Computed values

formula, symmetry, theory, remark, result
BiGaTe₃, P2₁/m, r²SCAN+rVV10 shifted to the HSE06 gap, -, n_∞ 3.52; high-frequency dielectric constant 12.4; index of refraction at 589 nm 4.32; zero-frequency electronic birefringence Δn(0) 0.593; Δn at 589 nm 0.588; direct absorption onset at α = 1 μm⁻¹ 1.13 eV
Ca₅Rh₂Ag, I4/mcm, r2SCAN, -, lightness (L*) 78; colour parameter a* 1; CIELAB yellow-blue coordinate b* 1; chroma C* 1
V₂Se₉, C2/c, r2SCAN, -, T_MF 523 K; T_CW -490 K; maximum magnon propagation speed 64 km s⁻¹
ordered Mg₀.₅Cd₀.₅S, R3̄m, r2SCAN, -, F_vib(50 K) 33 meV/atom; F_vib(100 K) 30 meV/atom; F_vib(200 K) 13 meV/atom; F_vib(298 K) -15 meV/atom; F_vib(600 K) -143 meV/atom; F_vib(1000 K) -372 meV/atom
Ta₃NbC₂As₂, P3m1, r2SCAN, -, calculated E_gap 0.00 eV
bcc Ta, -, r2SCAN, -, root-mean-square displacement of Ta along one axis at 0 K 0.030 angstrom
PtCu₂Al, P4/mmm, HSE06, doubtful: it includes the strain energy of another functional's geometry, formation energy from the elements -0.55 eV/atom
CsZn2CrBr8, R-3, r²SCAN+U+rVV10 shifted to the HSE06 gap, -, "calculated offset of the absorption onset above the band gap 0.07 eV; direct absorption onset at α = 10 μm⁻¹ 3.13 eV; 589 nm absorption coefficient due to k-conserving transitions 0.00 per μm; ideal solar cell efficiency η (thickness L = 0.5 μm, direct absorption) 13.3 %"